Q: What does r²SCAN give for Rh6Ca5Sb6 (Im-3m)?
A: The unit-cell volume is 733.0 Å³ and the number of atoms in the cell is 34.

Task: estimate the PBEsol+D3 result for TlKS (P3m1).
Answer: unit-cell volume (3 atoms) 91.98 Å³

Task: estimate the PET-OMat-S (machine-learned potential) result for vanadium tetraphosphide (C2/c).
Answer: unit-cell volume 315.6 Å³ and number of atoms in the cell 20

Q: What does r²SCAN give for IrFeN4 (P2_12_12)?
A: The unit-cell volume (12 atoms) is 100.2 Å³.

Task: estimate the r2SCANh result for szomolnokite (FeSO4·H2O) (C2/c).
Answer: unit-cell volume 363.6 Å³ and number of formula units Z 4

Q: What does PBE give for Fe3Rh3AsP2 (Pm)?
A: The unit-cell volume is 117.4 Å³ and the number of formula units Z is 1.

Task: estimate the PBEsol+U result for BaPdO3 (P63mc).
Answer: unit-cell volume 148.1 Å³ and number of formula units Z 2

Q: What does r²SCAN give for Sn4CdSe5 (I4/mmm)?
A: The unit-cell volume is 534.7 Å³ and the number of atoms in the cell is 20.

Task: estimate the MACE-MPA-0+D3(BJ) (machine-learned potential) result for In5P2As2Sb (R3m).
Answer: unit-cell volume (hexagonal axes) 858.8 Å³, number of formula units Z 3 and volume per atom 28.63 Å³

Task: estimate the PBE+D3 result for MoOCl2 (C2/m).
Answer: unit-cell volume (Z = 4) 305.0 Å³ and volume per atom 19.06 Å³

Q: What does PBEsol give for HgBa2S2Br2 (C2/m)?
A: The unit-cell volume is 508.4 Å³ and the number of atoms in the cell is 14.

Q: What does PBEsol give for LiMgPdAu (F-43m)?
A: The unit-cell volume (Z = 4) is 251.2 Å³.

Task: estimate the r2SCAN+rVV10 result for antiperovskite AuCa3N.
Answer: unit-cell volume (Z = 1) 109.5 Å³

Task: estimate the MACE-MPA-0 (machine-learned potential) result for Ge4Si3C (Pm).
Answer: unit-cell volume 151.0 Å³ and number of formula units Z 1

Q: What does PET-OMat-S (machine-learned potential) give for Ga4P3Sb (I-42m)?
A: The unit-cell volume is 366.1 Å³ and the number of formula units Z is 2.

Q: What does r²SCAN give for CsCl-type OsHf?
A: The unit-cell volume is 34.14 Å³ and the number of atoms in the cell is 2.

Task: estimate the r²SCAN result for Sn4Cu9Sr (I4/mcm).
Answer: unit-cell volume 921.8 Å³ and number of atoms in the cell 56

Q: What does r²SCAN give for Ti6C5N (P-3m1)?
A: The unit-cell volume is 120.7 Å³, the number of atoms in the cell is 12 and the volume per atom is 10.06 Å³.

Task: estimate the r²SCAN result for AlLi2Na3Si2O8 (Cmce).
Answer: unit-cell volume 1457 Å³ and number of atoms in the cell 128

Q: What does HSE06 give for Lu2SbBi (R-3m)?
A: The unit-cell volume (hexagonal axes, Z = 3) is 349.8 Å³ and the volume per atom is 29.15 Å³.

Q: What does PBEsol give for PtNiCo2La2As4 (C222)?
A: The unit-cell volume is 349.4 Å³ and the number of formula units Z is 2.

Task: estimate the r2SCAN+rVV10 result for Pu2AgKCl8 (P2/m).
Answer: unit-cell volume (Z = 1) 352.6 Å³

Task: estimate the PBEsol result for CsHg2GaSe4 (I222).
Answer: unit-cell volume 501.6 Å³ and number of atoms in the cell 16

Q: What does PBEsol give for Ni6Ge2P (P-62m)?
A: The unit-cell volume (9 atoms) is 102.2 Å³.